Calculated properties

Ta4NbC5, (001) film, about 9 Å thick, with Hf for the outermost Ta by HISS → electronic density of states near the Fermi level (within about 0.2 eV) 0.157 states/eV per atom
FeAuBr₃Cl [P1] by r²SCAN+U+rVV10 → density of states effective mass for electrons 16 m0, electron effective density of states (Nc) at 300 K 1.6e+21 per cm³, gap to the next-higher conduction band in the same spin channel 0.05 eV, effective hole mass 1.0 m0, hole DOS mass m_dh 2.4 m0, 300 K effective density of valence-band states N_V 9.4e+19 per cm³
MgAl₂Si₆O₁₆ [P1], conduction-band electrons by r²SCAN+SOC → thermoelectric power at 600 K and a carrier density of 1e+18 cm⁻³ -502 μV/K, thermoelectric power at 600 K and a carrier density of 1e+19 cm⁻³ -306 μV/K, thermoelectric power at 600 K and a carrier density of 1e+20 cm⁻³ -130 μV/K
NaIn2TiI6 [P1] by r²SCAN+U+rVV10 → magnetization 0.031 T
AlGeO3 [P-31m], (10-10) surface, 4.2 Å film by HSE06 hybrid DFT → surface electron affinity 3.1 eV
angelellite (Fe₄O₃(AsO₄)₂) by r²SCAN+U → total magnetic moment per atom 0.0 Bohr magnetons per atom
CaAlO(BO₃) [Ccc2] by r2SCAN meta-GGA → index of refraction for a-polarized light 1.595, refractive index for light polarized along the b axis 1.576, refractive index for polarisation parallel to the c-axis 1.621
Cs3KAu4 [Pmmm] by r2SCAN meta-GGA → average net Bader charge per Cs atom 0.76 e, average net Bader charge per K atom 0.81 e, average net Bader charge per Au atom -0.77 e
intermetallic SrAg₂ [P6/mmm] by r2SCAN meta-GGA → imaginary part of the interband dielectric function at 3 eV 5.0, imaginary part of the interband dielectric function at 5 eV 3.5
F4̄3m InP(100)/I4̄2m Cu₂ZnSiTe₄(001) interface by r²SCAN+rVV10 → ideal work of separation 1.37 J/m², closest atomic contact across the interface 2.25 Å, interface dipole barrier 0.61 eV
CdSb₂ (cadmium antimonide) [P4₃2₁2] by r²SCAN+rVV10 → smallest antimony–antimony separation d_min 2.79 Å, Cd–Sb nearest-neighbor distance 2.80 Å
AgAuP₃ (silver gold phosphide) [C2/m] by r2SCAN meta-GGA → phonon free energy F_ph(50 K) 41 meV/atom, phonon free energy F_ph(100 K) 36 meV/atom, phonon free energy F_ph(200 K) 16 meV/atom, phonon free energy F_ph(298 K) -13 meV/atom, phonon free energy F_ph(600 K) -142 meV/atom, phonon free energy F_ph(1000 K) -372 meV/atom